DFT results

When Na2SrMgBi2 (No. 26) is calculated with r2SCAN+rVV10, the heat capacity Cv at 50 K is 72.6 J/(mol K), the heat capacity Cv at 100 K is 117.0 J/(mol K), the heat capacity Cv at 200 K is 139.8 J/(mol K), the heat capacity Cv at 298 K is 145.2 J/(mol K), the heat capacity Cv at 600 K is 148.2 J/(mol K) and the heat capacity Cv at 1000 K is 149.4 J/(mol K).
When ZrTiMoO6 (No. 7) is calculated with r2SCAN+U, the heat capacity Cv at 50 K is 18.0 J/(mol K), the heat capacity Cv at 100 K is 61.2 J/(mol K), the heat capacity Cv at 200 K is 133.2 J/(mol K), the heat capacity Cv at 298 K is 170.1 J/(mol K), the heat capacity Cv at 600 K is 207.9 J/(mol K) and the heat capacity Cv at 1000 K is 217.8 J/(mol K).
When Ba4MgSi2N6 (Fddd) is calculated with DFT (r2SCAN), the heat capacity Cv at 50 K is 69 J/(mol K), the heat capacity Cv at 100 K is 131 J/(mol K), the heat capacity Cv at 200 K is 207 J/(mol K), the heat capacity Cv at 298 K is 250 J/(mol K), the heat capacity Cv at 600 K is 299 J/(mol K) and the heat capacity Cv at 1000 K is 315 J/(mol K).
When LaSnF7 (No. 14) is calculated with DFT (r2SCAN), the heat capacity Cv at 50 K is 48.6 J/(mol K), the heat capacity Cv at 100 K is 108.0 J/(mol K), the heat capacity Cv at 200 K is 166.5 J/(mol K), the heat capacity Cv at 298 K is 191.7 J/(mol K), the heat capacity Cv at 600 K is 215.1 J/(mol K) and the heat capacity Cv at 1000 K is 220.5 J/(mol K).
When niobium(IV) oxide (NbO2) (No. 14) is calculated with DFT (r2SCAN), the heat capacity Cv at 50 K is 4.8 J/(mol K), the heat capacity Cv at 100 K is 18.3 J/(mol K), the heat capacity Cv at 200 K is 43.2 J/(mol K), the heat capacity Cv at 298 K is 56.7 J/(mol K), the heat capacity Cv at 600 K is 69.3 J/(mol K) and the heat capacity Cv at 1000 K is 72.9 J/(mol K). In experiments on NbO2 (I41/a), the heat capacity is 57.5 J/(mol K) (298 K).
When erbium(III) selenite (Er2(SeO3)3) (No. 2) is calculated with DFT (r2SCAN), the heat capacity Cv at 50 K is 62 J/(mol K), the heat capacity Cv at 100 K is 137 J/(mol K), the heat capacity Cv at 200 K is 223 J/(mol K), the heat capacity Cv at 298 K is 267 J/(mol K), the heat capacity Cv at 600 K is 321 J/(mol K) and the heat capacity Cv at 1000 K is 339 J/(mol K).
When Ba3P3N7 (No. 13) is calculated with DFT (r2SCAN), the heat capacity Cv at 50 K is 47 J/(mol K), the heat capacity Cv at 100 K is 96 J/(mol K), the heat capacity Cv at 200 K is 168 J/(mol K), the heat capacity Cv at 298 K is 216 J/(mol K), the heat capacity Cv at 600 K is 283 J/(mol K) and the heat capacity Cv at 1000 K is 308 J/(mol K).
When sternbergite (AgFe2S3) (No. 64) is calculated with DFT (r2SCAN), the heat capacity Cv at 50 K is 42.6 J/(mol K), the heat capacity Cv at 100 K is 81.0 J/(mol K), the heat capacity Cv at 200 K is 121.2 J/(mol K), the heat capacity Cv at 298 K is 135.0 J/(mol K), the heat capacity Cv at 600 K is 145.8 J/(mol K) and the heat capacity Cv at 1000 K is 148.2 J/(mol K).
When KCaVO4 (No. 63) is calculated with DFT (r2SCAN), the heat capacity Cv at 50 K is 25.9 J/(mol K), the heat capacity Cv at 100 K is 68.6 J/(mol K), the heat capacity Cv at 200 K is 114.1 J/(mol K), the heat capacity Cv at 298 K is 135.8 J/(mol K), the heat capacity Cv at 600 K is 161.0 J/(mol K) and the heat capacity Cv at 1000 K is 169.4 J/(mol K).
When alpha-germanium(II) sulfide (GeS) is calculated with r2SCAN+rVV10, the heat capacity Cv at 50 K is 14.4 J/(mol K), the heat capacity Cv at 100 K is 29.4 J/(mol K), the heat capacity Cv at 200 K is 42.4 J/(mol K), the heat capacity Cv at 298 K is 46.2 J/(mol K), the heat capacity Cv at 600 K is 49.0 J/(mol K) and the heat capacity Cv at 1000 K is 49.6 J/(mol K). Experiment gives GeS (Pnma) a heat capacity of 47.4 J/(mol K) (298 K).
We ran DFT (r2SCAN) on SrAl2O(BO3)2 (No. 167) and found that its heat capacity Cv at 50 K is 35 J/(mol K), its heat capacity Cv at 100 K is 79 J/(mol K), its heat capacity Cv at 200 K is 143 J/(mol K), its heat capacity Cv at 298 K is 185 J/(mol K), its heat capacity Cv at 600 K is 251 J/(mol K) and its heat capacity Cv at 1000 K is 278 J/(mol K).
When γ-Nb4N3 (No. 139) is calculated with DFT (r2SCAN), the heat capacity Cv at 50 K is 23.8 J/(mol K), the heat capacity Cv at 100 K is 66.5 J/(mol K), the heat capacity Cv at 200 K is 112.7 J/(mol K), the heat capacity Cv at 298 K is 138.6 J/(mol K), the heat capacity Cv at 600 K is 163.8 J/(mol K) and the heat capacity Cv at 1000 K is 170.1 J/(mol K).